DFT results

BaSrPd2In4 (Amm2, No. 38) | r²SCAN | electron phonon coupling lambda: 0.34 | three lowest branches share of lambda: 32 % | superconducting temperature: 0.00 K | superconducting temperature anisotropic: 0.00 K | Sommerfeld coefficient with phonon enhancement: 9.7 mJ/(K² mol of formula units) | states of both spins at Fermi level: 0.38 per eV per atom